First-principles data

## KNa2LaI6 (#146)
PET-MAD-S 1.6 (machine-learned potential) results
mean atomic volume: 43.0 Å³ per atom

## Ti3Pt4 (#139)
DFT (PBEsol) results
DOS near E_F (about ±0.2 eV): 0.800 states/eV per atom

## BaBiO2Cl (#63), (130) slab, top layer BiO2Cl, then Ba
DFT (r2SCAN) results
outward displacement of the outermost Bi atoms relative to the slab centre: 0.10 Å
outward displacement of the outermost O atoms relative to the slab centre: -0.07 Å
outward displacement of the outermost Cl atoms relative to the slab centre: -0.15 Å

## SrRh4P3 (#123)
MACE-MPA-0 (machine-learned potential) results
elastic constant C44: 17.62 GPa
Voigt-Reuss-Hill Poisson ratio ν_VRH: 0.312
aggregate compressional wave velocity V_P: 4.403 km s⁻¹
shear sound speed (polycrystalline): 2.303 km s⁻¹
θ_D^el: 298.4 K

## CoIrGe2 (#31), -2% strain applied along the [010] axis
DFT (r2SCAN) results
mean atomic volume: 14.5 Å³ per atom

## Rb2MoOBr5 (#107)
r2SCAN+U+rVV10 results
magnitude of the Mo quadrupole coupling constant: 1.93 MHz
position of the highest-frequency peak in the molybdenum NQR spectrum: 0.580 MHz
principal component of the electric field gradient at the oxygen site: -5.32 ×10²¹ V/m²
O-site field-gradient asymmetry parameter: 0.00
magnitude of the O quadrupole coupling constant: 3.29 MHz
position of the highest-frequency peak in the oxygen NQR spectrum: 0.988 MHz

## MnNiN2 (#122), point defect Pt_Ni, substitution level 1/8
rMS-RPBEl results
DOS near E_F (about ±0.4 eV): 0.674 states/eV per atom

## Tm3MgRh4 (#166), (01-18) slab
DFT (r2SCAN) results
vacuum work function: 3.80 eV

## amorphous S-Si-Ge (18 at.% Si and 17 at.% Ge, balance S)
r2SCAN+D3 results
remark: a learned potential made the glass
ΔE_f: -0.476 eV per atom

## C22H24O16Pr2 (#2)
hybrid DFT (HSE06) results
remark: 4f levels left out
calculated direct band gap: 4.68 eV

## Al4(P2S6)3 (#5), point defect V_Al, site 2a: 0 0.35 0
r2SCAN+rVV10 with HSE06 band edges results
trap level E_t − E_v (2−/3−): 1.48 eV
trap depth E_c − E_t (2−/3−): 1.72 eV

## Mg2HfZrRh4 (#123)
DFT (r2SCAN) results
G-modulus: 74.8 GPa
Young's modulus: 195 GPa
Poisson's ratio ν: 0.31
volumetric mass density: 9.48 g/cm^3
modulus of hydrostatic compression: 167 GPa
universal anisotropy index A^U: 0.00

## K2CaUS4 (P2/m)
r2SCAN+rVV10 results
magnetization M: 0.25 μB per atom

## Zr2CoSb (#11)
DFT (r2SCAN) results
modulus of the Co atomic spin moment with SO coupling: 1.22 Bohr magnetons

## Rb2SiS3 (#12)
r2SCAN+rVV10 results
1D u_rms(Rb) at 0 K: 0.056 Å
1D u_rms(Si) at 0 K: 0.052 Å
1D u_rms(S) at 0 K: 0.062 Å

## CsKZrS3 (#15), point defect K_Zr, at the chemical potential limit most favorable to the defect
r2SCAN+rVV10 with HSE06 band edges results
remark: further charges may be stable
formation energy at the VBM for charge state +3: -1.50 eV
formation energy at the VBM for charge state +2: -0.54 eV
formation energy at the VBM for charge state +1: 0.07 eV
formation energy at the VBM for charge state 0: 1.50 eV
formation energy at the VBM for charge state -1: 2.57 eV